DFT results

crystal  functional  remark  highest optical phonon frequency at Γ [cm-1]
Heusler LuPd₂In  PBEsol  without LO-TO splitting  141